HSE06 gives Cd on In's site next to Zn on In's site in zinc-blende InP in F-43m (remark: the host may rearrange around Cd_In–Zn_In(0); shallow levels aren't counted) a maximum stable defect charge q of 0 e.
HSE03 gives xenon difluoride in Fm-3m (remark: doubtful: it includes the strain energy of another functional's geometry) an E − E(I4/mmm) of 1160 meV per atom.
r2SCAN gives the (100) surface of CsB5O8 in P21/c (ending in O over O and BO) a displacement of surface oxygen atoms away from the middle of the slab of -0.31 Å.
r2SCAN predicts that TiTaSbO6 in P-1 has a density of 6.70 g/cm³, a decomposition energy ΔEd (compound minus competing phases) of 8 meV per atom and a cohesion energy of 6.27 eV atom⁻¹.
r2SCAN+rVV10 gives ErH2(BH4) in Pmmn a cell volume per atom of 8.3 Å³ per atom.
r2SCAN gives Ti2VPd9 in P4/mmm a Ti 3d partial density of states at the Fermi level per eV per Ti atom of 0.36, a V 3d partial density of states at the Fermi level per eV per V atom of 1.05 and a Pd 4d partial density of states at the Fermi level per eV per Pd atom of 0.080.
r2SCAN+rVV10 gives CsAcSeS in R3m an occupied Se 4p band centre relative to the VBM of -0.67 eV, a number of electrons in occupied 3p states per S atom of 4.8 and an occupied S 3p band centre relative to the VBM of -0.96 eV.
r2SCAN gives K3PaO4 in Cmmm an energy above the ground-state hull of 27 meV per atom, a cohesion energy of 5.20 eV atom⁻¹, a density of 4.71 g/cm³ and a formation enthalpy with spin-orbit coupling of -2.675 eV atom⁻¹.
r2SCAN predicts that Ti2Ni2Sb in P4/mbm has a G of 59.6 GPa, a Young modulus of 158 GPa, a Poisson's ratio of 0.33, a density of 7.48 g/cm³, a bulk modulus of 150 GPa and a universal anisotropy index (5G_V/GR + KV/KR − 6) of 0.59.
r2SCAN+rVV10 gives In2HfI2Cl4 in C2/m an energy above the ground-state hull of 49 meV per atom, a cohesion energy of 3.62 eV atom⁻¹, a density of 4.51 g/cm³ and a formation enthalpy with spin-orbit coupling of -1.378 eV atom⁻¹.
DD-r2SCANH gives GaAl2P3 in P3m1 (-0.8% uniaxial strain along [0001]) a calculated min. direct gap of 3.073 eV.
HSE06 predicts that TaPt2 in Cmcm (shear strain of +1.5% between the [001] and [100] directions) has a lowest optical phonon frequency at Γ (imaginary shown as negative) of 49.31 cm⁻¹.
r2SCAN predicts that YbRhB4 in Pbam has an avg. Im ε_inter for λ from 800 to 2500 nm of 29.
r2SCAN gives Sr3Rh3Ga8 in Immm a mean Bader basin volume V_Bader of Sr of 18.2 Å³, a mean Bader basin volume V_Bader of Rh of 21.3 Å³ and a mean Bader basin volume V_Bader of Ga of 20.0 Å³.
r2SCAN predicts that Hf2Zr2C3 in C2/m has a magnitude of CQ(Zr) of 34.8 MHz and a Zr NQR frequency ν_NQR (highest line) of 10.2 MHz.
r2SCAN gives NaBaPdH3 in P63/mmc an energy above the ground-state hull of 0.0 meV per atom, a cohesion energy of 2.88 eV atom⁻¹ and a density of 4.64 g/cm³.
r2SCAN+rVV10 predicts that C5H10CuO6 in P21 has an effective mass of electrons along the crystallographic a axis of 2.4 m0.
r2SCAN gives AlSiO3(OH) in P21/c a G of 115 GPa, a Young modulus of 272 GPa, a Poisson's ratio of 0.18, a density of 3.70 g/cm³, a bulk modulus of 107 GPa and a universal anisotropy index (5G_V/GR + KV/KR − 6) of 1.7. When it is measured, the density is 3.84 g/cm³ (phase Egg).
r2SCAN+SOC gives a (11-20) slab of La2Cu2GeSn in P-6m2 (4.4 Å slab) a valence band maximum below the vacuum level of 3.64 eV.
r2SCAN gives MgV3O9 in C2/c a K/μ of 1.57, a longitudinal wave speed cL of 4.46 km/s, a transverse acoustic velocity of 2.62 km/s, a Debye-averaged speed of sound of 2.90 km/s, a characteristic Debye temperature Θ of 344 K and a minimum phonon thermal conductivity of 0.85 W/(m·K).
r2SCAN gives Ta4Cr3Mn in P4/mmm a number of electrons in occupied 5d states per Ta atom of 4.0, an occupied Ta 5d band center relative to the Fermi level of -2.29 eV, a number of electrons in occupied 3d states per Cr atom of 5.2, an occupied Cr 3d band center relative to the Fermi level of -1.56 eV, a number of electrons in occupied 3d states per Mn atom of 6.0 and an occupied Mn 3d band center relative to the Fermi level of -1.68 eV.
GW (G0W0 from r2SCAN) predicts that CuGeON in Pmc2_1 has a QP renormalization factor Z_VBM of 0.72 and a spectral weight of the quasiparticle peak at the CBM of 0.78.
r2SCAN, with independent particles gives Hf5N2 in C2/c an optical constant k of the film at 365 nm of 2.14 and a film refractive index at 365 nm of 2.39.
r2SCAN gives NiCuBi2 in P-3m1 a lightness (L*) of 85, a CIELAB a* (+ red, − green) of 2, a colour coordinate b* of 3 and a chroma in the CIE L*a*b* colour space of 4.
r2SCAN+D4 gives BaMgS2O8 in R-3 a static dielectric constant κ of 7.2.
r2SCAN predicts that K3Na2OsO6 in C2/m has a magnitude of the Os spin magnetic moment with spin-orbit coupling of 0.37 μB.
r2SCAN gives Rh2Bi3 in P6_3/mmc a Rh 4d partial density of states at the Fermi level per eV per Rh atom of 0.61, a Bi 6s partial density of states at the Fermi level per eV per Bi atom of 0.067 and a Bi 6p partial density of states at the Fermi level per eV per Bi atom of 0.40.
HSE06 gives Ru_i migration in aluminum arsenide (2+ charge state) (remark: At the highest saddle the closed shell isn't the lowest electronic state; If the spin changes on the way, to 2 unpaired electrons, the barrier in r2SCAN in the smaller cell could be as low as 2.23 eV; If the spin changes on the way, to 4 unpaired electrons, the barrier in r2SCAN could be as low as 2.14 eV; If the spin changes on the way, to 4 unpaired electrons, the barrier in HSE06 could be as low as 2.14 eV) a migration barrier in all three dimensions of 2.45 eV.
r2SCAN gives BaPdCu2Ga4 in R-3m a number of electrons in occupied 5p states per Ba atom of 5.9, an occupied Ba 5p band center relative to the Fermi level of -13.86 eV, a number of electrons in occupied 4d states per Pd atom of 9.3, an occupied Pd 4d band center relative to the Fermi level of -3.74 eV, a number of electrons in occupied 3d states per Cu atom of 9.7 and an occupied Cu 3d band center relative to the Fermi level of -3.45 eV.
r2SCAN+rVV10 gives Ba6Sb3O2 in I4/mmm a number of electrons in occupied 5p states per Ba atom of 5.9, an occupied Ba 5p band center relative to the Fermi level of -12.68 eV, a number of electrons in occupied 5s states per Sb atom of 1.8, an occupied Sb 5s band center relative to the Fermi level of -7.53 eV, a number of electrons in occupied 5p states per Sb atom of 4.7 and an occupied Sb 5p band center relative to the Fermi level of -0.61 eV.
r2SCAN predicts that ZnGa6Al12 in R-3 has a plasma frequency of 6.55 eV, an RMS Fermi velocity of 8.72 ×10⁵ m/s, a figure of merit ρ0λ of 11.0 ×10⁻¹⁶ Ω m², a smallest intraband plasma frequency of 6.32 eV, a maximum Drude plasma frequency of 6.66 eV and a product of bulk resistivity and mean free path (ρ0λ) along the optimal axis of 10.7 ×10⁻¹⁶ Ω m².
r2SCAN gives the (310) surface of UFe4P12 in Im-3 (ending in P over 2 P and 2 P and, on the other side, ending in P over 2 Fe) an average surface energy of 1.72 J m⁻² and a mean surface stress (fxx + fyy)/2 (tension positive) of 0.6 N/m.